Q: What does r2SCAN with HSE06 band edges give for a vacancy on the O sublattice (V$_{\mathrm{O}}$) in Ba$_{2}$LaSbO$_{6}$ in #148 (under the most favorable growth conditions for the defect) (remark: further charges may be stable)?
A: The E$_{f}$(q = +2, E$_{F}$ = E$_{VBM}$) is -4.36 eV, the E$_{f}$(q = +1, E$_{F}$ = E$_{VBM}$) is -1.38 eV and the E$_{f}$(q = 0, E$_{F}$ = E$_{VBM}$) is 1.49 eV.

Task: estimate the r2SCAN with HSE06 band edges result for O-site S (S$_{\mathrm{O}}$) in BiTeO$_{4}$ in #5 (4c position, (x, y, z) = (0.1, 0.3, 0.36), growth chemical potentials minimizing the defect's E$_{form}$) (remark: further charges may be stable).
Answer: E$_{f}$(q = +4, E$_{F}$ = E$_{VBM}$) -1.52 eV, E$_{f}$(q = +1, E$_{F}$ = E$_{VBM}$) 3.73 eV and E$_{f}$(q = 0, E$_{F}$ = E$_{VBM}$) 4.66 eV